First-principles data

* Ag3Sn (Pmmn): LDA magnetic moment 0.00 μB per formula unit
* Gd2RuPt (P4/mmm): r2SCAN net magnetic moment per formula unit 14.01 μB
* SnReF6 (R-3): PBEsol (remark: other calculations of this phase find no net moment) net moment 3.00 μB/formula unit
* Ba3SrGa4Al2O12Te (Cm): r2SCAN magnetic moment per formula unit 0.00 μB
* TiMn2Al (P4/mmm): rSCAN (remark: doubtful; other calculations of this phase find no net moment) total spin moment per formula unit 3.16 μB
* MgHgIn2 (P4/mmm): r²SCAN+rVV10 net moment per formula unit 0.00 μB
* Cs5GdS4 (Pmmn): PBE net magnetic moment per formula unit 7.0 μB
* Hf4Pt2In5 (P2/m): r2SCAN total spin moment per formula unit 0.00 μB
* MnTiO3-II: r²SCAN+U total spin moment per formula unit 0.00 μB
* CsAuF4 (Immm): HSE06 magnetic moment per formula unit 0.00 μB
* Ba2CuO2(OH)2 (C2/c): r²SCAN+rVV10 net moment 0.00 μB/formula unit
* CrPd2 (P21/m): rMS-RPBEl total magnetic moment 0.00 μB/formula unit
* Sc2FeAgC (P4/mmm): r2SCAN magnetic moment 0.00 μB per formula unit
* CsNaAs2O6 (C2): r2SCAN net magnetic moment 0.00 μB per formula unit
* SrAgTeF (P4/nmm): r2SCAN total spin moment 0.00 μB/formula unit
* Heusler VMn2Al (Fm-3m): PBEsol (remark: doubtful) total magnetic moment per formula unit 1.98 μB
* L12 Ti3Al: PBE net moment 0.00 μB/formula unit
* Ti3Cr2N5 (C2/m): r2SCAN (remark: another spin order may be lower) total spin moment 3.84 μB/formula unit
* KVO(PO4) (P212121): r²SCAN+U net moment 1.00 μB per formula unit
* YbMg8V3O12 (P-3m1): r²SCAN+U total spin moment 0.00 μB per formula unit
* Li2SrZn2Si2 (R-3m): PBEsol magnetic moment 0.00 μB per formula unit
* Ru3Se5F2 (Cm): r²SCAN+rVV10 total magnetic moment 0.00 μB per formula unit
* ThPd3 (Pm-3m): r2SCAN total magnetic moment per formula unit 0.00 μB
* RbBaB3O6 (P6322): r2SCAN net moment per formula unit 0.00 μB